{"formula": "Rb2AgBSe4", "sg": "Cm", "xc": "DFT-HSE06", "computed band gap [eV]": 1.98}
{"formula": "LiYSe2", "sg": "R-3m", "xc": "HSE06@PBE", "computed band gap [eV]": 2.35}
{"formula": "LiPbLuO4", "sg": "Imma, orthorhombic", "xc": "DFT-HSE06", "computed band gap [eV]": 2.61}
{"formula": "Zn2GeSiAs4", "sg": "P2221", "case": "start: r²SCAN", "xc": "GW (G0W0 from r2SCAN)", "computed band gap [eV]": 1.57}
{"formula": "Mn2ZrTiO6", "sg": "R3, rhombohedral", "xc": "DFT-HSE06", "remark": "not the ground state", "computed band gap [eV]": 2.31}
{"formula": "H2B2P2O7", "sg": "C2, monoclinic", "xc": "DFT-HSE06", "computed band gap [eV]": 8.00}
{"formula": "Sn3NBr3", "sg": "P-6, hexagonal", "xc": "DD-RSH-CAM with spin-orbit coupling", "computed band gap [eV]": 3.51}
{"formula": "YReB4", "sg": "Pbam, orthorhombic", "xc": "DFT-r2SCAN", "computed band gap [eV]": 0.00}